DFT results

| crystal | symmetry | method | bulk modulus [GPa] |
|---|---|---|---|
| Tl2PoSe4 | I-42d | r2SCAN+rVV10 | 27 |
| gadolinium cobalt silicide GdCoSi2 | Cmcm | r2SCAN | 128 |